With HSE06, we obtain for a substitutional Zr impurity at the Al site adjacent to a substitutional Zr impurity at the Al site (Zr_Al–Zr_Al) in alpha-Al2O3 a total magnetization for charge state q = +2 of 0 μ_B, a total magnetization for charge state q = +1 of 1 μ_B, a total magnetization for charge state q = -1 of 1 μ_B and a total magnetization for charge state q = -2 of 0 μ_B.